Computed values

Crystal  Space group  System  Functional  Result  lab value
L12 VPd3  -  -  DFT (r2SCAN)  bare conduction-electron plasma energy Ep 3.74 eV; lowest bulk plasmon energy 8.59 eV; LSPR quality factor −ε′/ε″ (λ = 633 nm) 0.11; solar-weighted absorptance of an optically thick sample 36 %; light transmittance τv of a 10 nm layer 16 %; ⟨ε2^inter⟩ (800–2500 nm) 50  -
triclinic Cs3LuBrCl5  #1  -  PET-MAD-S 1.6 (machine-learned potential)  frequency of the lowest Γ-point optical mode (negative values denote imaginary frequencies) 31.68 cm^-1  -
TaB(111) (CrB type)/Os(0001) interface  -  -  r²SCAN+rVV10  work of separation W_sep 5.44 J m⁻²; metal–substrate work of adhesion Wa (not exceeding 2σ_metal) 5.44 J m⁻²; contact angle (CA) 60 °; equilibrium interface separation deq 1.77 Å  -
orthorhombic Sb2Se3  -  (100) biaxial strain, ε∥ = -3%, ε⊥ = 0  r²SCAN+D3(BJ)  frequency of the lowest Γ-point optical mode (negative values denote imaginary frequencies) 21.80 cm^-1  -
orthorhombic CsGdCdSe3  #63  -  mBEEF  largest local spin magnetic moment μ_spin 6.837 Bohr magnetons  -
tetragonal CaYSeS  #99  periodic 4/4 multilayer  DFT (PBEsol)  formation energy per atom -2.05 eV atom⁻¹  -
monoclinic AuNb4P2S20  #15  -  r²SCAN+rVV10  net spin moment with SOC 1.00 μB per formula unit  -
R-3m BaSiF6(11-20) on top of R-3m TlErS2(0001)  -  -  r²SCAN+rVV10  work of separation W_sep 0.17 J m⁻²; minimum atom–atom distance between film and substrate 3.04 Å; interface dipole potential 0.01 eV  -
monoclinic C17H16BrNO  #4  -  r²SCAN+rVV10  E above hull 202 meV atom⁻¹; E_coh 5.01 eV atom⁻¹; crystallographic density Dx 1.60 g/cm^3  -
monoclinic K3GaSe3  #14  -  r²SCAN+rVV10  modulus of rigidity (G) 6.6 GPa; Young's modulus E 17.8 GPa; Poisson coefficient 0.35; crystallographic density Dx 3.32 g/cm^3; bulk modulus of elasticity 18.7 GPa; Ranganathan–Ostoja-Starzewski anisotropy index 4.7  -
tetragonal TaNb2Tc3  #123  -  DFT (r2SCAN)  density of states at the Fermi energy 0.26 per eV per atom  -
tetragonal LaCuOS  #129  based on the r2SCAN crystal structure  PBE0  computed Eg^dir 3.60 eV  band gap = 3.1 eV (298 K)